## KVO(PO4) in P212121
r²SCAN+U results
magnetic moment per atom: 0.12 μ_B/atom

## ScPtGe in Pnma
r²SCAN+rVV10 results
magnetic moment per atom: 0.00 μ_B/atom

## intermetallic Hf4CoPd in P4/mmm
rev-vdW-DF2 results
magnetic moment per atom: 0.06 μ_B/atom

## Ce2Si2O7 in P21/c
r²SCAN+U results
magnetic moment per atom: 0.18 μ_B/atom

## intermetallic U3Co2Ni4 in P-1
DFT (r2SCAN) results
remark: the magnetic order is undecided
magnetic moment per atom: 0.52 μ_B/atom